| Compound | Space group | Case | Method | Calculated bandgap energy [eV] |
|---|---|---|---|---|
| Na2MnZr2S6 | C2/m | - | DFT-r2SCAN | 1.21 |
| LaMg6Cu2 | P4/mmm | - | DFT-r2SCAN | 0.00 |
| monoclinic CuH₃NBr | P2₁ | - | DFT-HSE06 | 2.89 |
| cubic PbIrZrLi | F4̄3m | - | DFT-HSE06 | 2.00 |
| rhombohedral CuAgBaSi | R3m | - | DFT-HSE06 | 0.00 |
| monoclinic Pa₂LiO₅ | C2/c | - | DFT-HSE06 | 0.34 |
| orthorhombic InRbTe | Cmcm | - | DFT-HSE06 | 0.14 |
| trigonal PdCu₂Rb₃F₉ | P3̄m1 | - | DFT-HSE06 | 2.63 |
| orthorhombic AuTa₅ | Cmmm | - | DFT-HSE06 | 0.00 |
| orthorhombic ScAgBaSeS₂ | Cmcm | - | DFT-HSE06 | 1.96 |
| rhombohedral Mg₉CaBa₂ | R3̄m | - | DFT-r2SCAN | 0.00 |
| trigonal PdRbO₆Br | P312 | keeping the CsPdO₆Br lattice | DFT-HSE06 | 3.21 |
| tetragonal GaAuSe₂ | P4̄m2 | - | DFT-HSE06 | 0.00 |
| NaLaScSbO6 | Pc | - | DFT-r2SCAN | 4.49 |
| tetragonal Zn₃FeLu₄ | P4/mmm | - | HSEsol | 0.00 |
| tetragonal barium hexafluorophosphate (Ba(PF₆)₂) | P4̄m2 | - | DFT-HSE06 | 10.10 |